According to r2SCAN meta-GGA, rhombohedral PaBiLi2O6 in R-3, No. 148 has a density of states effective mass for electrons of 5.5 mₑ, an effective conduction band density of states (300 K) of 3.2e+20 per cm³, a gap to the next-higher conduction band of 1.20 eV, an effective mass (holes) of 1.3 mₑ, an effective hole mass for density of states calculations of 3.7 mₑ and an effective density of states at the valence band edge at 300 K of 1.8e+20 per cm³.

According to r2SCAN+U, CrNbMoO6 in C2/c has a density of states effective mass for electrons of 2.1 mₑ, an effective conduction band density of states (300 K) of 7.7e+19 per cm³, an energy of the next same-spin conduction band above the lowest conduction band of 0.27 eV, a spin splitting between the conduction band edges of 0.70 eV, an effective mass (holes) of 2.2 mₑ and an effective hole mass for density of states calculations of 2.2 mₑ.

According to r2SCAN meta-GGA, cubic Ba3GeO5 in P-43m, No. 215 has a density of states effective mass for electrons of 0.42 mₑ, an effective conduction band density of states (300 K) of 6.8e+18 per cm³, a gap to the next-higher conduction band of 1.13 eV, an effective mass (holes) of 1.3 mₑ, an effective hole mass for density of states calculations of 9.0 mₑ and an effective density of states at the valence band edge at 300 K of 6.8e+20 per cm³.

According to r2SCAN meta-GGA, tetragonal TcLi4H5 in I4/m, No. 87 has a density of states effective mass for electrons of 3.1 mₑ, an effective conduction band density of states (300 K) of 1.4e+20 per cm³, a gap to the next-higher conduction band of 0.78 eV, an effective mass (holes) of 1.7 mₑ, an effective hole mass for density of states calculations of 5.1 mₑ and an effective density of states at the valence band edge at 300 K of 2.9e+20 per cm³.

According to r2SCAN+rVV10, monoclinic ThCs2Br2Cl4 in C2/m, No. 12 has a density of states effective mass for electrons of 18 mₑ, an effective conduction band density of states (300 K) of 2e+21 per cm³, a gap to the next-higher conduction band of 0.09 eV, an effective mass (holes) of 4.5 mₑ, an effective hole mass for density of states calculations of 9.8 mₑ and an effective density of states at the valence band edge at 300 K of 7.7e+20 per cm³.

According to r2SCAN+rVV10, InSbCl6 in P3 has a density of states effective mass for electrons of 0.82 mₑ, an effective conduction band density of states (300 K) of 1.9e+19 per cm³, a gap to the next-higher conduction band of 0.39 eV, an effective mass (holes) of 2.0 mₑ, an effective hole mass for density of states calculations of 2.1 mₑ and an effective density of states at the valence band edge at 300 K of 7.8e+19 per cm³.

At the r2SCAN+U level, orthorhombic Mn2RaO3 in Immm, No. 71 shows a density of states effective mass for electrons of 0.34 mₑ, an effective conduction band density of states (300 K) of 5e+18 per cm³, an energy of the next same-spin conduction band above the lowest conduction band of 1.30 eV, an effective mass (holes) of 1.7 mₑ, an effective hole mass for density of states calculations of 5.4 mₑ and an effective density of states at the valence band edge at 300 K of 3.1e+20 per cm³.

According to r2SCAN meta-GGA, Ge2Nb2O7 in P21 has a density of states effective mass for electrons of 2.8 mₑ, an effective conduction band density of states (300 K) of 1.2e+20 per cm³, a gap to the next-higher conduction band of 0.11 eV, an effective mass (holes) of 3.4 mₑ, an effective hole mass for density of states calculations of 3.0 mₑ and an effective density of states at the valence band edge at 300 K of 1.3e+20 per cm³.